Calculations on bunsenite (nickel oxide) with LDA (VWN) (remark: doubtful) yield a total magnetic moment per formula unit of 0.35 μB. With r2SCAN meta-GGA, we obtain for RbCrI3 (space group C2/m) (remark: another spin order may be lower) a magnetic moment per formula unit of 4.0 μB. With HSE06 hybrid DFT, we obtain for SrCaFeN2 (space group C2/m) a magnetic moment of 0.00 μB per formula unit. Calculations on shandite Rh3Sn2S2 (space group R-3m) with r2SCAN meta-GGA (remark: the magnetic order is undecided) yield a total magnetic moment of 0.54 μB per formula unit. With r2SCAN meta-GGA, we obtain for MnP-type iron arsenide a magnetic moment of 0.00 μB/formula unit. Calculations on Gd2Re2Si2B (space group C2/m) with r2SCAN meta-GGA yield a total magnetic moment of 14.29 μB/formula unit. With r2SCAN meta-GGA, we obtain for Sc5Pt2Bi (space group Cmcm) a net moment of 0.00 μB/formula unit. Calculations on Mg2PbMnO6 (space group R3) with PBEsol+SOC (remark: another spin order may be lower) yield a total magnetic moment of 3.00 μB per formula unit. With r²SCAN+rVV10, we obtain for LaScC2 (space group C2/m) a magnetic moment per formula unit of 0.00 μB. With HSEsol, we obtain for BaBi2O4 (space group C2/m) a total magnetic moment of 0.00 μB/formula unit. With r2SCAN meta-GGA, we obtain for Sc2S3 (scandium(III) sulfide) (space group Fddd) a net magnetic moment of 0.00 μB per formula unit. With r2SCAN meta-GGA, we obtain for RbNaBe2As2 (space group P-3m1) a net magnetic moment per f.u. of 0.00 Bohr magnetons. With DFT (PBEsol), we obtain for GdNiO2 (space group P4/mmm) (remark: another spin order may be lower) a total magnetic moment of 6.92 μB per formula unit. With r2SCAN meta-GGA, we obtain for LiCaBO3 (lithium calcium borate) (space group P-62m) a total magnetic moment per formula unit of 0.00 μB. With r2SCAN meta-GGA, we obtain for NbV2Pb6 (space group C222) (remark: another spin order may be lower) a total magnetic moment of 4.47 μB per formula unit. With r2SCAN meta-GGA, we obtain for CuNi3O4 (space group Cmmm) (remark: the magnetic order is undecided) a total spin moment of 0.00 μB/formula unit. With DFT-LDA, we obtain for Co9PtNi2 (space group P4/mmm) (remark: another spin order may be lower) a total spin moment of 16.25 μB per formula unit. Calculations on Eu2MgPd2 (space group Immm) with DFT (PBE) yield a net magnetisation of 14.2 μB per formula unit. Calculations on TiMnCo4Ge2 (space group I4_1/amd) with r2SCAN meta-GGA yield a net magnetic moment of 7.00 μB/formula unit. Calculations on ScCo2 (space group Fd-3m) with HSE06 hybrid DFT (remark: in its own antiferromagnetic order) yield a total magnetic moment per formula unit of 0.00 μB. Calculations on Cd2HgMnS4 (space group R3m) with HSE06 hybrid DFT (remark: not the ground state) yield a total spin moment per formula unit of 5.00 μB. With r²SCAN+rVV10, we obtain for Bi2ZnTiMoO9 (space group C2) a net magnetisation of 0.00 μB per formula unit. With r2SCAN meta-GGA, we obtain for CrP (chromium phosphide) (space group P6_3/mmc) a total spin moment per formula unit of 0.00 μB. Calculations on Ti2GeSi3 (space group C2) with r2SCAN meta-GGA yield a magnetic moment per formula unit of 0.00 μB.